{"compound": "Sn₂Mg₂Y", "space_group": "Cmcm", "method": "r2SCAN", "400–700 nm absorption cross section per volume of a sphere in water in the small-particle limit [μm²/μm³]": 12, "700–1350 nm absorption cross section per volume of a sphere in water in the small-particle limit [μm²/μm³]": 4.8}